formula	symmetry	method	R at λ = 450 nm [%]	R at λ = 550 nm [%]	R at λ = 633 nm [%]	R at λ = 650 nm [%]
Ga7Mg	Fm-3m, cubic	DFT (r2SCAN)	92	90	92	92
YNi2Si	Pnma	DFT (r2SCAN)	49	56	59	59